Computed values

Crystal & Space group & Theory & Result \\
\hline
Mo3ReS5Se3 & Pm & DFT-LDA & conventional cell volume (12 atoms) 213.7 Å³ \\
In2NAs & Pmn21 & SevenNet-l3i5 (machine-learned potential) & unit cell volume 173.1 Å³; number of formula units Z 2; volume per atom 21.64 Å³ \\
YTiAl4 & F-43m & r²SCAN & conventional cell volume (24 atoms) 433.2 Å³; volume per atom 18.05 Å³ \\
Rb2BaCd2SeS3 & Cm & HSE & volume of the conventional unit cell 587.8 Å³; number of formula units Z 2 \\
MgZnSi2O6 & R3 & GGA-PBE & unit-cell volume (hexagonal axes) 276.0 Å³; number of formula units Z 3 \\
Ta2ZrSi6 & C222 & GGA-PBEsol & unit cell volume (18 atoms) 267.6 Å³ \\
NbWMo2S8 & P-6m2 & PBE+D3(BJ) & volume of the unit cell (Z = 1) 211.0 Å³; volume per atom 17.58 Å³ \\
Ag3SbBr8 & R-3m & r²SCAN+rVV10 & volume of the conventional unit cell (hexagonal axes) 1008 Å³; number of atoms in the cell 36 \\
MgSnF4 & C2 & rev-vdW-DF2 & cell volume V (24 atoms) 342.7 Å³; volume per atom 14.28 Å³ \\
Ra3CaO4 & Cmmm & HSE & conventional cell volume 335.3 Å³; number of formula units Z 2 \\
Zr3Mo3Bi2 & R32 & PET-MAD-S 1.6 (machine-learned potential) & conventional cell volume (hexagonal axes) 470.0 Å³; number of formula units Z 3 \\
HfGeO4 & Pmn21 & GGA-PBEsol & cell volume (12 atoms) 212.6 Å³ \\
ZrTi5O8 & Cmmm & OFR2 & unit-cell volume 286.2 Å³; number of formula units Z 2; volume per atom 10.22 Å³ \\
Ti3TaC3 & Cmcm & GFN1-xTB (tight binding) & volume of the unit cell (Z = 4) 292.6 Å³; volume per atom 10.45 Å³ \\
Zn2SeS & P-4m2 & DFT-LDA & volume of the unit cell 160.4 Å³; number of formula units Z 2 \\
CaCuO2 & C2/m & r²SCAN & conventional cell volume 97.52 Å³; number of formula units Z 2 \\